Calculated properties

With PET-OMat-S (machine-learned potential), we obtain for BaZn4Si3 [P4/mmm] a cell volume of 156.0 Å³, a number of formula units Z of 1 and a volume per atom of 19.50 Å³. Calculations on niobium tin carbide MAX phase [P63/mmc, #194] with MS2 yield a unit-cell volume (8 atoms) of 126.4 Å³. With r2SCAN, we obtain for CrAsO4 [Cmmm] a cell volume of 113.9 Å³ and a number of formula units Z of 2. Calculations on NO3CBF4 [P-1, #2] with r2SCAN+rVV10 yield a unit-cell volume of 252.8 Å³ and a number of atoms in the cell of 20. Calculations on Hg2Ge2N3As [C2, #5] with r2SCAN yield a volume of the unit cell of 263.5 Å³, a number of formula units Z of 2 and a volume per atom of 16.47 Å³. Calculations on In3Lu2P5 [R-3m, #166] with r2SCAN+rVV10 yield a unit cell volume (hexagonal axes, Z = 3) of 624.9 Å³. With r2SCAN, we obtain for AlCd2CuS4 [I-4, #82] a cell volume V of 345.0 Å³ and a number of formula units Z of 2. With r2SCAN, we obtain for ErCa3LiO5 [Cc, #9] a unit cell volume (Z = 4) of 524.4 Å³ and a volume per atom of 13.11 Å³. Calculations on GeSi5 [Cmc21] with LDA yield a cell volume V of 513.3 Å³ and a number of atoms in the cell of 24. With HSE12s, we obtain for Nb3C [Cmcm, #63] a volume of the unit cell (16 atoms) of 227.8 Å³ and a volume per atom of 14.24 Å³. Calculations on Pt2Co3Si10 [I4/mmm, #139] with PBEsol yield a unit cell volume (30 atoms) of 412.3 Å³ and a volume per atom of 13.74 Å³. With PBEsol, we obtain for Ga2CaH2 [P-3m1, #164] a cell volume V of 68.71 Å³ and a number of formula units Z of 1. With r2SCAN, we obtain for Cd2Ca [Imma, #74] a volume of the unit cell of 313.2 Å³, a number of formula units Z of 4 and a volume per atom of 26.10 Å³. Calculations on HfBa2STe2Se [Immm, #71] with MS-PBEl yield a conventional cell volume (Z = 2) of 463.7 Å³. Calculations on chromium disulfide (CrS2) [R3m, #160] with rev-vdW-DF2 yield a conventional cell volume (hexagonal axes, 9 atoms) of 143.7 Å³ and a volume per atom of 15.97 Å³. With PBE+D3(BJ), we obtain for cubic cesium lead iodide a unit cell volume of 254.7 Å³ and a number of atoms in the cell of 5. With HSE06+D3, we obtain for ZrSe2Cl2 [C2/m, #12] a volume of the conventional unit cell (20 atoms) of 511.8 Å³. Calculations on BeTaB [P-6m2, #187] with PBE yield a unit cell volume (Z = 1) of 29.91 Å³ and a volume per atom of 9.970 Å³. Calculations on Sn3Se4Te2 [P3m1, #156] with optPBE-vdW yield a unit cell volume (9 atoms) of 268.7 Å³ and a volume per atom of 29.86 Å³. Calculations on B2NP [Pmn21] with r2SCAN+D3(BJ)-ATM yield a unit cell volume (8 atoms) of 68.76 Å³. Calculations on molybdenum dibromide dioxide (MoO2Br2) [Cc, #9] with r2SCAN+D4 yield a cell volume of 454.0 Å³, a number of atoms in the cell of 20 and a volume per atom of 22.70 Å³. Calculations on Pb5SeTe4 [C2/m] with r2SCAN yield a volume of the conventional unit cell (20 atoms) of 674.7 Å³ and a volume per atom of 33.73 Å³. With MACE-MPA-0 (machine-learned potential), we obtain for Ni2PdPtSi4 [Pm, #6] a unit cell volume of 109.2 Å³, a number of atoms in the cell of 8 and a volume per atom of 13.64 Å³. Calculations on silica (SiO2) [P6222, #180] with SevenNet-0 (machine-learned potential) yield a unit cell volume (Z = 3) of 126.2 Å³ and a volume per atom of 14.02 Å³.